Computed values

K$_3$VO$_2$S$_2$ [P2$_1$/c, monoclinic]
functional: r2SCAN
effective mass of electrons along the crystallographic b axis: 1.9 m0
m$_e$* at 5° from the ab-plane normal: 4.1 m0
electron effective mass m$_e$* at 5° from a: 8.5 m0

KNa$_2$Pu$_2$O$_7$ [Cmcm, orthorhombic]
functional: r2SCAN
effective mass of electrons along the crystallographic a axis: 2.3 m0
effective mass of electrons along the crystallographic b axis: 4.3 m0
electron mass parallel to the c-axis: 14 m0

C$_{14}$H$_{13}$Cl$_2$NO$_2$S [P$\bar{1}$, triclinic]
functional: r2SCAN+rVV10
electron effective mass at 10° from the normal to the bc plane: 2.6 m0
electron effective mass m$_e$* at 12° to [011]: 6.5 m0
electron effective mass m$_e$* at 8° to [01$\bar{1}$]: 21 m0

ZrSnSe4 [Cmc21]
functional: r2SCAN+rVV10
effective mass of electrons along the crystallographic a axis: 0.37 m0
electron mass parallel to the c-axis: 0.84 m0
effective mass of electrons along the crystallographic b axis: 0.94 m0